Calculated properties

Na2NiTiO4 in Pmma (element: Na) was studied in DFT (r2SCAN), where its energy relative to competing phases after complete removal of sodium equals 151 meV atom⁻¹.